Computed values

W2CoRu5 in I4/mmm | PBEsol | volume of the conventional unit cell 216.2 Å³ | number of atoms in the cell 16
CaLu2Se4 in R-3m | HSE06+D3 | volume of the conventional unit cell (hexagonal axes, Z = 3) 533.0 Å³